First-principles data

Calculations on monoclinic CaEu$_{2}$Al$_{2}$Ge$_{4}$ (#12) with r²SCAN yield an energy above the ground-state hull of 16 meV per atom, an E$_{coh}$ per atom of 3.86 eV per atom, an electronic density of states at the Fermi level N(E$_{F}$) of 0.15 per eV per atom, a bare Sommerfeld coefficient of 3.24 mJ/(mol K²) and a theoretical density of 5.59 g/cc.

Calculations on amorphous Si$_{0.14}$C$_{0.58}$H$_{0.28}$ (ρ = 1.901 g/cm³) with r2SCAN+rVV10 (remark: a learned potential made the glass) yield a S$_{vib}$ at T = 300 K of 0.925 k_B per atom and a zero-point energy of 182 meV per atom.